Computed values

Bi₂S₂Te in I4/mmm; SevenNet-0 (machine-learned potential); unit cell volume: 274.0 Å³; number of atoms in the cell: 10
SnO in I4/m; r2SCAN+rVV10; volume of the conventional unit cell: 340.1 Å³; number of formula units Z: 8
MgGa2O4 in Cmcm; PBE0-1/3; cell volume: 258.8 Å³; number of atoms in the cell: 28
W₂MoTe₂Se₄ in P3m1; r2SCAN+rVV10; cell volume V (9 atoms): 206.0 Å³
Hf₄N₄SO in Cmmm; r2SCAN; unit-cell volume: 371.6 Å³; number of atoms in the cell: 20
TmCuAs₂ in P4/nmm; r2SCAN; cell volume V (Z = 2): 144.6 Å³
BaWPO₆ in P312; PBEsol; cell volume V: 122.8 Å³; number of formula units Z: 1
La8Sb3As2S3 in C2/m; MACE-MPA-0 (machine-learned potential); volume of the conventional unit cell: 964.8 Å³; number of formula units Z: 2; volume per atom: 30.15 Å³
LaTa2Fe3 in P4/mmm; r2SCAN; volume of the unit cell: 99.60 Å³; number of atoms in the cell: 6
Li₂MgPd₂ZnGa₂ in P4̄m2; r2SCAN; conventional cell volume: 115.5 Å³; number of formula units Z: 1; volume per atom: 14.44 Å³
PrRh₃B₂ in P6/mmm; SevenNet-l3i5 (machine-learned potential); unit cell volume: 82.93 Å³; number of atoms in the cell: 6
HgBe₅I₁₂ in I222; r2SCAN; conventional cell volume (Z = 2): 1429 Å³
Cd₆S₃SeTe₂ in P3m1; PET-MAD-S 1.6 (machine-learned potential); unit cell volume: 347.5 Å³; number of formula units Z: 1; volume per atom: 28.96 Å³
CmTa₄C₅ in R3̄m; r2SCAN; conventional cell volume (hexagonal axes): 359.4 Å³; number of atoms in the cell: 30
In4PAsBi2 in P-42m; SG4; volume of the conventional unit cell (8 atoms): 254.7 Å³; volume per atom: 31.84 Å³
B₄PAsBiSb in Pm; r2SCAN; volume of the conventional unit cell: 254.7 Å³; number of formula units Z: 2